DFT (r2SCAN) gives tetragonal MoNa3H8 [I-42m] a mean Bader charge on sodium atoms of 0.86 e, a mean Bader charge on molybdenum atoms of 1.40 e and a mean Bader charge on hydrogen atoms of -0.50 e. DFT (r2SCAN) predicts that orthorhombic Na2H2P2O7 [Fddd] has a 1s-projected electron count per H site in the occupied bands of 0.4, a band center ε_1s − E_VBM of occupied H states of -7.38 eV, a 3p-projected electron count per P site in the occupied bands of 1.1, a band center ε_3p − E_VBM of occupied P states of -5.06 eV, a 2p-projected electron count per O site in the occupied bands of 5.1 and a band center ε_2p − E_VBM of occupied O states of -2.60 eV. DFT (r2SCAN) gives orthorhombic Sc4Ca3O9 [Amm2] a bulk modulus K of 153 GPa. DFT (r2SCAN) predicts that P substituting for N in Na5MoNO4 [Cmcm] (1 in 4) has an energy of substitution of 0.77 eV. r2SCAN+rVV10 with HSE06 band edges predicts that F-43m AlP(110) on I-42d CuAlS2(110), fit 3 (remark: this method missed its lab check) has a valence-band edge of AlP above that of CuAlS2 of 0.31 eV and a conduction-band edge of AlP above that of CuAlS2 of -0.56 eV. DFT (r2SCAN) gives rhombohedral VCrS3 [R-3] a V quadrupolar coupling constant C_Q (absolute value) of 4.92 MHz, a max. NQR freq. (V) of 0.943 MHz, an EFG tensor eigenvalue V_zz for S of -5.38 ×10²¹ V/m², an electric field gradient asymmetry η at the sulfur nucleus of 0.07, a S quadrupolar coupling constant C_Q (absolute value) of 9.03 MHz and a max. NQR freq. (S) of 4.52 MHz. r2SCAN+rVV10 gives monoclinic C7H4OBr2 [P21/m] an energy above the ground-state hull of 331 meV per atom, a crystal binding energy relative to isolated atoms of 4.94 eV per atom and a density ρ of 2.51 g/cm3. DFT (r2SCAN) gives monoclinic SnLi2Na2O4 [C2/m] (uniaxially strained by +3% along [100], zero transverse strain) a strain energy of 4.185 meV per atom and a σ_uniaxial (tensile > 0) of 3.709 GPa. DFT (r2SCAN) predicts that orthorhombic Ir3Zr2Si5 [Ibam] has an elastic constant C44 of 96.1 GPa, an elastic constant C55 of 48.1 GPa and an elastic constant C66 of 91.8 GPa. DFT (PBEsol) predicts that changchengite (BiIrS) has a VRH shear modulus G of 78.97 GPa, an aggregate Young's modulus Y (VRH) of 200.8 GPa, a C11 of 278.6 GPa, a C12 of 80.18 GPa, a C44 of 67.74 GPa and a ν_H of 0.271. DFT (r2SCAN) gives γ-Rh2SrAs2 a phonon-limited in-plane resistivity ρ_ab at 300 K of 43.59 μΩ cm, a ρ_c (phonon-limited, 300 K) of 42.84 μΩ cm, a total EPC strength λ of 0.603 and an electron mean free path at 300 K of 3.718 nm. HSE12 predicts that the (100) surface of Nb8Sn [I4/mmm] (9.8 Å film) has a calculated bandgap of 0.00 eV. r2SCAN+rVV10 gives trigonal Tl2GeAs2S6 [P-3] an average volume per atom of 23.8 Å³/atom. DFT (r2SCAN) gives Mn5Co2 [R-3m] a DOS at the Fermi level of 0.49 per eV per atom. DFT (r2SCAN) gives trigonal AgYSeS [P3m1] (biaxially strained by -1% in the (0001) plane) a lowest ω_opt(Γ) (< 0 if imaginary) of 11.85 cm-1, a direction-averaged optical dielectric constant of 6.656, a mean long-wavelength refractive index of 2.580 and a birefringence Δn (n_e − n_o) of 0.016. DFT (r2SCAN) predicts that monoclinic Al2Ni3Co [P2/m] has a net magnetization of 0.43 μB per atom. r2SCAN+rVV10 predicts that triclinic Te2O3F2 [P-1] has a dω_max/dP of -0.8 cm-1/GPa, a Grueneisen coefficient of the highest-lying vibrational mode of -0.04, a lowest mode Grüneisen constant from 50 cm-1 upwards of -0.54 and a bulk modulus (K) of 33 GPa. hybrid DFT (HSE06) predicts that triclinic ordered Ba1.5Sr0.5N2Cl [P1] has an average volume per atom of 22.8 Å³/atom. DFT (r2SCAN) predicts that interstitial Pt in amorphous La2Si2O7 (mean over sites, Fermi level at the valence band's top, against fcc Pt) (remark: the same calculation in HSE06 failed its lab check; a learned potential made the glass) has a formation energy in charge state +3 of -1.51 eV, a formation energy in charge state +2 of -1.31 eV, a formation energy in charge state +1 of 0.95 eV, a formation energy in charge state 0 of 2.50 eV and a formation energy in charge state -1 of 6.43 eV. r2SCAN+rVV10 predicts that tetragonal Hf3Se2 [I4/mmm] has a net magnetization of 0.00 μB per atom. DFT (r2SCAN) gives rhombohedral Au3AsS3 [R3c] an average volume per atom of 22.2 Å³/atom. DFT (r2SCAN) predicts that CaPd6Ag6 [Immm] has a mean Bader charge on calcium atoms of 1.49 e, a mean Bader charge on palladium atoms of -0.28 e and a mean Bader charge on silver atoms of 0.03 e. DFT (r2SCAN) predicts that monoclinic K2ZnS2O8 [P21/c] has an energy above the ground-state hull of 0.0 meV per atom, a crystal binding energy relative to isolated atoms of 4.29 eV per atom and a density ρ of 2.94 g/cm3. DFT (PBEsol) predicts that monoclinic Be2Cd3STe4 [Cm] (+1.5% shear deformation between [010] and [100]) has a strain energy of 0.305 meV per atom and a shearing stress of 0.243 GPa. DFT (r2SCAN) predicts that monoclinic Np2Sr2O7 [P21/m] has a ΔE to next VB (same spin) of 0.11 eV. hybrid DFT (HSE06) predicts that a missing O atom in rhombohedral Ba3As2O8 [R-3m] (Wyckoff position 18h (0.16, 0.84, 0.57)) (remark: further charges may be stable) has a (2+/0) thermodynamic transition level above the valence band edge of 2.55 eV and a (2+/0) thermodynamic transition level below the conduction band edge of 3.73 eV. r2SCAN+rVV10 gives RuAl(111) (Pm-3m) on a BaB2O4(11-20) (R3c) substrate (remark: this method failed a lab check: work of separation) an ideal work of separation of 1.18 J m-2. DFT (r2SCAN) gives cubic NiFeMo3N [P213] an elastic constant C11 of 387 GPa, an elastic constant C12 of 211 GPa and an elastic constant C44 of 142 GPa. DFT (r2SCAN) gives the Mössbauer hyperfine parameters of 189Os in monoclinic OsHg2Na2O6 [C2/m] an osmium isomer shift δ_IS (rel. to Ir-189 source) of -0.94 mm/s. DFT (r2SCAN) predicts that α-SnO has a calculated bandgap of 0.39 eV. As measured, it has a band gap of 0.7 eV (indirect, approximate). DFT (r2SCAN) predicts that monoclinic W2BaTeO9 [P21] has an electron DOS effective mass of 7.1 m_e, an effective density of states for electrons at T = 300 K of 4.8e+20 cm^-3, an energy separation between the two lowest conduction bands of 0.00 eV, a hole effective mass m_h* of 5.6 m_e, a hole density-of-states effective mass of 6.6 m_e and an effective density of states in the valence band at 300 K of 4.3e+20 cm^-3. DFT (r2SCAN) predicts that rhombohedral Al4MgN4 [R-3m] has a density ρ of 3.17 g/cm3, a formation energy ΔE_cp relative to the most competing phases of 187 meV per atom and a crystal binding energy relative to isolated atoms of 5.18 eV per atom.